First-principles data

compound; symmetry; system; experiment; method; remark; result
cubic double perovskite strontium aluminum tantalate; -; -; -; r2SCAN; -; "zz component of the Sr electric-field-gradient tensor in its principal axis system 0.00 ×10²¹ V/m²; zz component of the Al electric-field-gradient tensor in its principal axis system 0.00 ×10²¹ V/m²; zz component of the Ta electric-field-gradient tensor in its principal axis system 0.00 ×10²¹ V/m²; zz component of the O electric-field-gradient tensor in its principal axis system 2.11 ×10²¹ V/m²; oxygen electric field gradient (EFG) asymmetry parameter 0.00; magnitude of CQ(O) 1.31 MHz"
Ca5GaCl5; C2/m; -; -; r2SCAN+rVV10; -; "E above hull 54 meV atom⁻¹; cohesion energy 3.86 eV/atom; density ρ 2.44 g cm⁻³"
Co2Fe3Ti(PO4)6; R3; -; -; r2SCAN+U; -; bulk modulus 132 GPa
tetragonal Ti4GeSb2; I4/mcm; -; -; r2SCAN; -; "stiffness coefficient c11 173 GPa; stiffness coefficient c12 46.3 GPa; stiffness coefficient c13 45.3 GPa; stiffness coefficient c33 195 GPa; stiffness coefficient c44 51.2 GPa; stiffness coefficient c66 47.3 GPa"
monoclinic MgIn2Se2Te2; C2; -3.6% isotropic strain within the (001) plane; -; HSE06; -; calculated band gap 1.72 eV
monoclinic Pb2In2S5; C2/m; -; -; r2SCAN; -; bulk modulus 32 GPa
tetragonal BaLa2CdO5; I4/mcm; -; -; r2SCAN; -; splitting of the top two valence bands 0.00 eV
monoclinic C14H17N3O2; C2; -; -; r2SCAN+rVV10; -; "average QTAIM atomic volume of C 9.0 Å³; average QTAIM atomic volume of H 6.4 Å³; average QTAIM atomic volume of O 16.4 Å³; average QTAIM atomic volume of N 14.2 Å³"
pyrochlore La2Ti2O7; Fd-3m; -; -; r2SCAN; -; "average Bader charge of La 2.15 e; average Bader charge of Ti 2.37 e; average Bader charge of O -1.29 e"
tetragonal Rb2CuBr5; I4mm; -; -; r2SCAN+rVV10; -; "density-of-states mass of conduction electrons 6.0 m_0; 300 K effective density of conduction-band states NC 3.7e+20 cm⁻³; energy distance from the lowest conduction band to the next 3.57 eV; hole effective mass mh* 1.7 m_0; effective hole mass for density of states calculations 6.1 m_0; effective DOS Nv (T = 300 K) 3.8e+20 cm⁻³"
cubic LaYAuPd; F-43m; -; -; PBEsol; -; lowest optical phonon frequency at Γ (imaginary shown as negative) 35.94 cm⁻¹
triclinic BaSrSi4O4N4; P1; -; -; HSE06; -; heat of formation -2.16 eV/atom
perovskite potassium zinc fluoride; Pm-3m; -; bulk modulus 79.97 GPa (perovskite, 295 K, adiabatic, ultrasonic pulse), shear modulus 39.2 GPa (perovskite, 295 K, Hill average of measured single-crystal constants, ultrasonic pulse); HSE06; -; "HSE06 bulk modulus 77.5 GPa; elastic shear modulus μ at the HSE06 level 37 GPa; Young's modulus calculated with HSE06 97 GPa"
CuCr2O6; P-1; -; -; r2SCAN+U; -; net magnetization 0.11 μB per atom
monoclinic Ca2ZnRhO6; P2_1/c; -; -; r2SCAN; -; stiffness coefficient c46 2.0 GPa
non-crystalline SnO2-HfO2-SiO2-WO3 (molar ratio 54:26:12:8); -; -; -; r2SCAN+rVV10; a learned potential made the glass; "average Z*(Hf) 4.88 e; average Z*(O) -2.12 e; average Z*(Si) 3.57 e; average Z*(Sn) 4.15 e; average Z*(W) 5.42 e"